Simulation summary

A titanium–barium defect pair (Ti_Hf–Ba_Hf) in monoclinic HfO2 was studied in HSE (remark: the host may rearrange around Ba_Hf–Ti_Hf(0); the host may rearrange around Ba_Hf(0)), where its Eb (neutral pair from neutral constituents, energy released on pairing) equals 1.06 eV.
Within HSE, a magnesium–germanium defect pair (Mg_Si–Ge_Si) in 4H-SiC (space group P6_3mc) is found to have an Eb ((Ge_Si–Mg_Si)^+1 formed from Ge_Si^0 + Mg_Si^+1, energy released on pairing) of -0.04 eV, an Eb ((Ge_Si–Mg_Si)^0 formed from Ge_Si^0 + Mg_Si^0, energy released on pairing) of -0.05 eV, an Eb ((Ge_Si–Mg_Si)^-1 formed from Ge_Si^0 + Mg_Si^-1, energy released on pairing) of -0.04 eV and an Eb ((Ge_Si–Mg_Si)^-2 formed from Ge_Si^0 + Mg_Si^-2, energy released on pairing) of -0.10 eV.